DFT results

formula & space group & case & method & result \\
\hline
MgInGa$_6$ intermetallic & P4/mmm, #123 & - & r2SCAN & nearest neighbours (Ga–Ga) 2.93 Å; nearest neighbours (Mg–Ga) 2.93 Å; nearest neighbours (In–Ga) 2.99 Å \\
calcium hafnium molybdenum oxide (Ca$_3$HfMoO$_7$) & I4mm, #107 & - & r2SCAN & energy of formation -3.07 eV per atom \\
A15 Ta$_3$Sb(110) & - & outermost layer Sb, subsurface Ta & r2SCAN & work function 4.37 eV \\
TlSbF4 & C2 & +2% biaxial strain in the (001) plane, other dimensions held & r2SCAN & lowest optical phonon at the zone centre (negative if imaginary) 39.07 cm⁻¹ \\